DFT results

* ZrScCuSe4 (Imma), for T = 300 K: DFT (r2SCAN) lattice thermal conductivity along the a axis 4.1 W/(m K), lattice thermal conductivity along the b axis 3.8 W/(m K), LTC along the c-axis 3.6 W/(m K)
* RuSrSb2 (P4/nmm): r2SCAN+rVV10 R(450 nm) 46 %, R(550 nm) 46 %, R(633 nm) 55 %, R(650 nm) 56 %